DFT results

formula & symmetry & method & remark & result \\
\hline
monoclinic PbMgAsO$_{4}$F & #15 & DFT (r2SCAN) & - & cell volume (32 atoms) 424.7 Å³; volume per atom 13.27 Å³ \\
Au4PbSb3 & Imm2 & DFT (r2SCAN) & - & unit cell volume 386.4 Å³; number of formula units Z 2 \\
Bi4P3Se & Pm & DFT (r2SCAN) & - & unit cell volume 214.3 Å³; number of atoms in the cell 8 \\
trigonal Cu$_{2}$ZnHfO$_{4}$ & #164 & DFT (PBE) & - & unit cell volume (8 atoms) 104.4 Å³; volume per atom 13.05 Å³ \\
Hg4ZnS5 & I-4m2 & Hartree-Fock & - & unit cell volume (20 atoms) 530.8 Å³; volume per atom 26.54 Å³ \\
trigonal V$_{2}$Os$_{6}$C & #164 & DFT (r2SCAN) & - & volume of the conventional unit cell (9 atoms) 115.3 Å³; volume per atom 12.81 Å³ \\
monoclinic MgGeO$_{3}$ & #9 & DFT (r2SCAN) & - & unit cell volume (Z = 4) 278.6 Å³ \\
monoclinic wolframite-type CuWO4 & P2/c & r2SCAN+U+rVV10 & - & conventional cell volume (12 atoms) 129.2 Å³ \\
monoclinic Zr$_{4}$CoPt$_{3}$Ge$_{4}$ & #6 & DFT (r2SCAN) & - & unit-cell volume (12 atoms) 200.3 Å³ \\
ScHf2TaO8 & I-4 & PET-OMat-S (machine-learned potential) & - & cell volume V 268.3 Å³; number of atoms in the cell 24 \\
CsTh2I5 & P-1 & r2SCAN+rVV10 & - & volume of the conventional unit cell (Z = 2) 652.6 Å³ \\
tetragonal Cu$_{2}$SiSe$_{4}$ & #121 & DFT (r2SCAN) & - & conventional cell volume 309.0 Å³; number of atoms in the cell 14; volume per atom 22.07 Å³ \\
tetragonal BaPdRhGe$_{2}$ & #119 & DFT (r2SCAN) & - & cell volume V (10 atoms) 220.3 Å³ \\
triclinic MgSnF$_{4}$ & #2 & r2SCAN+rVV10 & - & volume of the unit cell (Z = 2) 155.5 Å³ \\
berndtite (SnS$_{2}$) & #164 & optB88-vdW & - & cell volume V (3 atoms) 70.44 Å³ \\
cubic Cs$_{2}$MgHgF$_{6}$ & #225 & HSEsol & - & conventional cell volume 646.8 Å³; number of formula units Z 4 \\
YFeSi & P4/nmm & DFT (r2SCAN) & - & unit cell volume (Z = 2) 110.3 Å³ \\
cubic Rb$_{2}$AuI & #225 & DFT (PBEsol) & - & conventional cell volume (Z = 4) 597.8 Å³ \\
monoclinic Hf$_{2}$S$_{3}$ & #12 & DFT (PBEsol) & - & cell volume 381.0 Å³; number of atoms in the cell 20 \\
tetragonal SrTi$_{2}$Ir$_{3}$ & #123 & DFT (r2SCAN) & - & unit cell volume (Z = 1) 103.9 Å³ \\
rhombohedral Mn$_{2}$ZrSnO$_{6}$ & #146 & DFT (PBE) & - & cell volume (hexagonal axes, 30 atoms) 367.0 Å³ \\
hexagonal Ag$_{2}$CoSn & #194 & DFT (r2SCAN) & doubtful & unit-cell volume 142.4 Å³; number of formula units Z 2 \\
monoclinic RbLiCdCl$_{4}$ & #11 & r2SCAN+rVV10 & - & unit cell volume 349.7 Å³; number of formula units Z 2 \\
monoclinic In$_{4}$Al$_{4}$S$_{3}$Se$_{5}$ & #6 & r2SCAN+rVV10 & - & volume of the conventional unit cell 417.6 Å³; number of formula units Z 1 \\